DFT results

When Ba2GeS4 (Pnma) is calculated with r2SCAN+rVV10, the mean on site force constant (Ba) is 58 N/m, the mean on site force constant (Ge) is 285 N/m and the mean on site force constant (S) is 113 N/m. When rhombohedral Ti2Ru3Sb2 (R3m) is calculated with r²SCAN, the mean on site force constant (Ti) is 156 N/m, the mean on site force constant (Ru) is 222 N/m and the mean on site force constant (Sb) is 218 N/m.